{"formula": "Nb2UO7", "sg": "Cmcm, orthorhombic", "xc": "HSE", "maximum absolute local magnetic moment on U (atomic-sphere integration) [μ_B]": 1.69}
{"formula": "C6ON2S4F", "sg": "Cmc21, orthorhombic", "xc": "HSE", "maximum absolute local magnetic moment on N (atomic-sphere integration) [μ_B]": 0.10}
{"formula": "Cu2La2SrO6", "sg": "I4/mmm, tetragonal", "xc": "HSE", "maximum absolute local magnetic moment on Cu (atomic-sphere integration) [μ_B]": 0.67}
{"formula": "PdNiTlF5", "sg": "Imma, orthorhombic", "xc": "HSE", "maximum absolute local magnetic moment on Ni (atomic-sphere integration) [μ_B]": 1.75}
{"formula": "Cu2Mg7O9", "sg": "P-1", "xc": "HSE", "maximum absolute local magnetic moment on Cu (atomic-sphere integration) [μ_B]": 0.74}
{"formula": "Co2ZnF6", "sg": "P-31m, trigonal", "xc": "HSE", "maximum absolute local magnetic moment on Co (atomic-sphere integration) [μ_B]": 2.66}
{"formula": "V3Tl2Br8", "sg": "C2/m, monoclinic", "xc": "HSE", "maximum absolute local magnetic moment on V (atomic-sphere integration) [μ_B]": 2.58}
{"formula": "BaYCrO4", "sg": "Pnma", "xc": "HSE", "maximum absolute local magnetic moment on Cr (atomic-sphere integration) [μ_B]": 2.42}
{"formula": "Co2CdRbBr8", "sg": "R-3, rhombohedral", "xc": "HSE", "maximum absolute local magnetic moment on Co (atomic-sphere integration) [μ_B]": 2.68, "maximum absolute local magnetic moment on Br (atomic-sphere integration) [μ_B]": 0.20}
{"formula": "U2KCs2Si4O14", "sg": "P2/m, monoclinic", "xc": "HSE", "maximum absolute local magnetic moment on U (atomic-sphere integration) [μ_B]": 1.69}
{"formula": "MnLuLiO3", "sg": "Cmcm, orthorhombic", "xc": "HSE", "maximum absolute local magnetic moment on Mn (atomic-sphere integration) [μ_B]": 3.76}
{"formula": "Sr4Nb3VO12", "sg": "Im-3m", "xc": "HSE", "maximum absolute local magnetic moment on V (atomic-sphere integration) [μ_B]": 1.86}